Simulation summary

r²SCAN+rVV10 predicts that K<sub>2</sub>NaAlP<sub>2</sub> in #72 (temperature: 300 K) has an a-axis lattice thermal conductivity of 3.0 W m-1 K-1, a phonon thermal conductivity along b of 1.9 W m-1 K-1 and a κ<sub>lat</sub> (c axis) of 4.2 W m-1 K-1.
r²SCAN predicts that SrGa<sub>4</sub>Al<sub>3</sub> in #123 has an electric field gradient V<sub>zz</sub> at Sr of -0.48 ×10²¹ V/m², a Sr quadrupolar asymmetry parameter η<sub>Q</sub> of 0.00, a modulus of the strontium nuclear quadrupole coupling e²Qq/h of 3.57 MHz, a frequency of the uppermost Sr NQR line of 0.595 MHz, an electric field gradient V<sub>zz</sub> at Ga of -4.28 ×10²¹ V/m² and a Ga quadrupolar asymmetry parameter η<sub>Q</sub> of 0.08.
r²SCAN shifted to the HSE06 gap predicts that CsSF<sub>5</sub> in #11 has a long-wavelength refractive index of 1.50, a high-frequency dielectric constant ε<sub>∞</sub> of 2.24, a refractive index at 589 nm of 1.51, a birefringence Δn at long wavelengths of 0.109, a birefringence (λ = 589 nm) of 0.115 and a reciprocal dispersive power of 60.
r²SCAN gives AgV<sub>4</sub>S<sub>8</sub> in #216 a L* value of 61, a CIE a* of 10, a color parameter b* of -4 and a CIELAB chroma C* of 11.
r²SCAN+rVV10 gives La6Bi3Sb2Se in C2/m an average Bader volume per La atom of 24.7 Å3, an average Bader volume per Bi atom of 46.1 Å3, an average Bader volume per Sb atom of 44.7 Å3 and an average Bader volume per Se atom of 37.3 Å3.
r²SCAN+rVV10 predicts that Fm-3m Pt(111) on P63mc AlN(10-10), fit 2 has a shortest nearest-neighbour distance across the interface of 2.14 Å and an interfacial dipole energy of 1.13 eV.
r²SCAN gives MgAu<sub>5</sub>Sb in #123 a real part of the dielectric constant at a wavelength of 633 nm of -19 and an imaginary part of the dielectric constant at a wavelength of 633 nm of 11.
HSE06 with spin–orbit coupling predicts that holes in AuOF in R-3 (remark: The holes are so heavy that they may hop rather than move in bands, which the calculation assumes) has a maximum PF/τ at 300 K of 6.2 ×10¹⁰ W/(m K² s), a maximum PF/τ at 600 K of 6.3 ×10¹⁰ W/(m K² s) and a maximum PF/τ at 900 K of 6.0 ×10¹⁰ W/(m K² s).
r²SCAN+U predicts that Rb<sub>4</sub>BaMn<sub>3</sub>F<sub>12</sub> in #229 has a distance to the convex hull of 77 meV atom⁻¹ and a density of 4.12 g cm⁻³.
HSE06 with spin–orbit coupling gives n-type conduction in CaCrO<sub>4</sub> in #63 a S (300 K, doping 1e+18 cm⁻³) of -724 μV K⁻¹, a S (300 K, doping 1e+19 cm⁻³) of -526 μV K⁻¹, a S (300 K, doping 1e+20 cm⁻³) of -334 μV K⁻¹ and a S (300 K, doping 1e+21 cm⁻³) of -176 μV K⁻¹.
r²SCAN predicts that NaInS<sub>2</sub> in #166 has a C11 of 114 GPa, a C12 of 38.8 GPa, a C13 of 25.7 GPa, a C33 of 79.4 GPa, a C44 of 28.8 GPa and a C14 of 3.0 GPa.
r²SCAN predicts that GeSe<sub>2</sub> in #140 (in the PbSe<sub>2</sub> lattice) (remark: doubtful: differences from other cells or methods may come from unequal k-meshes, smearings or other settings) has a wavenumber of the lowest-lying optical phonon at the Brillouin zone centre (negative if imaginary) of -136.8 cm^-1.
r²SCAN+rVV10 gives CsCu<sub>3</sub>S<sub>2</sub> in #164 an average Bader charge of Cs of 0.82 e, an average Bader charge of Cu of 0.31 e and an average Bader charge of S of -0.87 e.
r²SCAN predicts that MgCrRh<sub>2</sub> in #123 has a Cr–Rh nearest-neighbor distance of 2.59 Å and a Mg–Rh nearest-neighbor distance of 2.70 Å.
r²SCAN gives Ag<sub>2</sub>RuCO<sub>2</sub>F<sub>6</sub> in #2 (remark: the magnetic order is undecided) a net spin moment of 0.2 Bohr magnetons per atom.
HISS gives a sheet of SnZnS2 (two layers, turned 180°, S over S) (remark: doubtful) a WF of 3.2 eV.
GGA-PBEsol predicts that MgAg<sub>2</sub>SiS<sub>4</sub> in #31 has a ΔE<sub>f</sub> of -0.7 eV atom⁻¹.
r²SCAN predicts that CaCu<sub>3</sub>In<sub>2</sub> in #63 has an atomic volume of 19 A^3/atom.
r²SCAN predicts that Ca<sub>2</sub>BiF<sub>2</sub> in #139 has a reflectivity (450 nm) of 8 %, a reflectivity (550 nm) of 65 %, a reflectivity (633 nm) of 68 % and a reflectivity (650 nm) of 68 %.
r²SCAN predicts that Ca<sub>7</sub>AgV<sub>8</sub>O<sub>16</sub> in #5 has an incompressibility of 153 GPa.
r²SCAN predicts that La<sub>8</sub>Sn<sub>5</sub>Te in #82 has a modulus of rigidity (G) of 25.8 GPa, a Young's modulus of 66.0 GPa, a Poisson ratio of 0.28, a density of 6.44 g cm⁻³, a bulk modulus under hydrostatic loading of 49.8 GPa and a universal anisotropy index A^U of 0.22.
HSE06 with spin–orbit coupling gives hole transport in willemite (Zn<sub>2</sub>SiO<sub>4</sub>) a maximum PF/τ at 300 K of 5.4 ×10¹⁰ W/(m K² s), a maximum PF/τ at 600 K of 8.8 ×10¹⁰ W/(m K² s) and a maximum PF/τ at 900 K of 9.3 ×10¹⁰ W/(m K² s).
HISS predicts that Sc<sub>2</sub>SiTe in #160 (in the Sc<sub>2</sub>GeTe lattice) has a calculated VBM–CBM gap of 0.0 eV.
PBEsol+DMFT gives VCu in P4/mmm a maximum dynamically screened moment of a d shell in the paramagnetic state of 0.561 Bohr magnetons, a maximum short-time (τ = 0) d-shell moment of 2.010 Bohr magnetons and a m*/m<sub>band</sub> of 1.473.